First-principles data

r²SCAN gives Ta5Mn6Al (space group Immm) a Bader partial charge averaged over Ta sites of 0.73 e, a Bader partial charge averaged over Mn sites of -0.81 e and a Bader partial charge averaged over Al sites of 1.18 e.